First-principles data

4H-ZnS (space group P6_3mc) was studied in DFT-PBEsol, where its cell volume (8 atoms) equals 153.9 Å³.

AlInAsSb (space group P-4m2) was studied in PBEsol+D3(BJ), where its unit cell volume equals 224.7 Å³, its number of atoms in the cell equals 8 and its volume per atom equals 28.09 Å³.

Within PW91, Pb2SO5 (space group C2/m) is found to have a conventional cell volume of 528.3 Å³, a number of formula units Z of 4 and a volume per atom of 16.51 Å³.

Within DFT-r2SCAN, Li6PCl3 (space group C2/m) is found to have a volume of the conventional unit cell (Z = 2) of 383.8 Å³.

AuBa4PTeS (space group Pm) was studied in DFT-r2SCAN, where its volume of the conventional unit cell equals 599.8 Å³, its number of formula units Z equals 2 and its volume per atom equals 37.48 Å³.

Within DFT-r2SCAN, NbTaHf2C4 (space group I4/mmm) is found to have a volume of the conventional unit cell (16 atoms) of 188.3 Å³.

NpKS2 (space group R-3m) was studied in r2SCAN+rVV10, where its unit-cell volume (hexagonal axes, Z = 3) equals 324.7 Å³.

Within r2SCAN+U+rVV10, NaCuNpCl6 (space group P-31c) is found to have a unit-cell volume (18 atoms) of 446.0 Å³.

Co2SiGe2 (space group P-3m1) was studied in BLYP, where its unit-cell volume (Z = 1) equals 71.40 Å³.

Sb2WSe6 (space group Aea2) was studied in PET-OMAD-S (machine-learned potential), where its volume of the unit cell equals 944.6 Å³, its number of formula units Z equals 4 and its volume per atom equals 26.24 Å³.

B4SbP3 (space group P-43m) was studied in DFT-PBE, where its volume of the conventional unit cell equals 105.9 Å³ and its number of formula units Z equals 1.

Within DFT-PBE, BeMgC (space group F-43m) is found to have a volume of the conventional unit cell (Z = 4) of 120.6 Å³ and a volume per atom of 10.05 Å³.

Within SCAN+rVV10, AlSi3C3N (space group Pm) is found to have a unit cell volume of 82.45 Å³, a number of formula units Z of 1 and a volume per atom of 10.31 Å³.

B2 PtTi was studied in DFT-PBE, where its conventional cell volume equals 32.08 Å³ and its number of atoms in the cell equals 2.

CdLiCsTe2 (space group I-4m2) was studied in LAK, where its volume of the unit cell equals 360.4 Å³ and its number of formula units Z equals 2.

TaCN3 (space group P4_2/m) was studied in r2SCAN+rVV10, where its volume of the conventional unit cell equals 270.8 Å³ and its number of formula units Z equals 4.